{"compound": "(0001) Hf18Si11N22 surface", "space_group": "P-62m, no. 189", "method": "DFT-r2SCAN", "r2SCAN molecular adsorption energy of H2O [eV]": -0.17}